DFT results

InTa$_{0.9}$Nb$_{0.1}$O$_4$ (#13), chemically disordered alloy by HSE06 -> band gap from the valence band maximum to the conduction band edge near k = (0.23, 0, −0.4) 5.30 eV, E$_c$(k) − E$_{VBM}$ at zone-boundary k = (0, 0.5, 0) 5.40 eV, band gap from the valence band maximum to the conduction band edge near k = (0.04, 0.5, −0.13) 5.43 eV, band gap from the valence band maximum to the conduction band edge near k = (0.27, 0.5, −0.36) 5.44 eV